* ordered Mg₀.₇₅Zn₀.₂₅O (space group P4/mmm), oxygen monovacancy (V_O), Wyckoff 1d, x = 0.5, y = 0.5, z = 0.5: r²SCAN with HSE06 band edges zero phonon line (electron capture at charge +2) 2.37 eV, relaxation energy (electron capture at charge +2) 1.00 eV, mean phonon energy (electron capture at charge +2) 57 meV, lower bound on the Huang Rhys factor (electron capture at charge +2) 17.5, classical barrier to nonradiative capture (electron capture at charge +2) 0.47 eV, emission peak if radiative (electron capture at charge +2) 1.37 eV
* La₂NiGeO₆ (space group C2/m): r²SCAN+U hole mass (normal to the bc plane) 0.85 m_e, hole mass (along c) 1.8 m_e, hole mass (along b) 1.9 m_e